Computed values

According to r2SCAN with spin–orbit coupling, holes in 2H-tin disulfide has a Seebeck coefficient at 900 K (doping 1e+18 per cm³) of 843 μV/K, a Seebeck coefficient at 900 K (doping 1e+19 per cm³) of 645 μV/K, a Seebeck coefficient at 900 K (doping 1e+20 per cm³) of 448 μV/K and a Seebeck coefficient at 900 K (doping 1e+21 per cm³) of 258 μV/K.
At the r2SCAN with spin–orbit coupling level, electrons in YLiSiO4 (P2_1/c) shows a Seebeck coefficient at 900 K (doping 1e+18 per cm³) of -576 μV/K, a Seebeck coefficient at 900 K (doping 1e+19 per cm³) of -379 μV/K, a Seebeck coefficient at 900 K (doping 1e+20 per cm³) of -191 μV/K and a Seebeck coefficient at 900 K (doping 1e+21 per cm³) of -49 μV/K.
According to HSE06 with spin–orbit coupling, electrons in BeCd4S5 (I-4) has a Seebeck coefficient at 900 K (doping 1e+18 per cm³) of -436 μV/K, a Seebeck coefficient at 900 K (doping 1e+19 per cm³) of -243 μV/K and a Seebeck coefficient at 900 K (doping 1e+20 per cm³) of -91 μV/K.
At the r2SCAN with spin–orbit coupling level, electrons in TaCu3Te2Se2 (Cmm2) (remark: The undoped crystal's own electrons and holes change the coefficient by 10 μV/K or more up to 10¹⁸ per cm³ at 900 K, and the second set's often at heavier doping and lower temperature too. Those values hang on the gap, and on giving electrons and holes the same relaxation time. r2SCAN usually makes a gap too narrow. HSE06 gives these bands a gap of 1.73 eV) shows a Seebeck coefficient at 900 K (doping 1e+18 per cm³) of -722 μV/K, a Seebeck coefficient at 900 K (doping 1e+19 per cm³) of -536 μV/K, a Seebeck coefficient at 900 K (doping 1e+20 per cm³) of -339 μV/K and a Seebeck coefficient at 900 K (doping 1e+21 per cm³) of -147 μV/K.
According to HSE06 with spin–orbit coupling, electrons in La2ScRhO6 (P21/c) has a Seebeck coefficient at 900 K (doping 1e+18 per cm³) of -782 μV/K, a Seebeck coefficient at 900 K (doping 1e+19 per cm³) of -583 μV/K, a Seebeck coefficient at 900 K (doping 1e+20 per cm³) of -386 μV/K and a Seebeck coefficient at 900 K (doping 1e+21 per cm³) of -193 μV/K.
According to r2SCAN with spin–orbit coupling, electrons in cubic neodymium aluminate has a Seebeck coefficient at 900 K (doping 1e+18 per cm³) of -586 μV/K, a Seebeck coefficient at 900 K (doping 1e+19 per cm³) of -389 μV/K, a Seebeck coefficient at 900 K (doping 1e+20 per cm³) of -200 μV/K and a Seebeck coefficient at 900 K (doping 1e+21 per cm³) of -64 μV/K.
At the HSE06 with spin–orbit coupling level, holes in cesium perchlorate (Pnma) (remark: The holes are so heavy that they may hop rather than move in bands, which the calculation assumes) shows a Seebeck coefficient at 900 K (doping 1e+18 per cm³) of 930 μV/K, a Seebeck coefficient at 900 K (doping 1e+19 per cm³) of 731 μV/K, a Seebeck coefficient at 900 K (doping 1e+20 per cm³) of 533 μV/K and a Seebeck coefficient at 900 K (doping 1e+21 per cm³) of 334 μV/K.
According to r2SCAN with spin–orbit coupling, holes in LaScGe2O7 (C2) has a Seebeck coefficient at 900 K (doping 1e+18 per cm³) of 819 μV/K, a Seebeck coefficient at 900 K (doping 1e+19 per cm³) of 620 μV/K, a Seebeck coefficient at 900 K (doping 1e+20 per cm³) of 422 μV/K and a Seebeck coefficient at 900 K (doping 1e+21 per cm³) of 226 μV/K.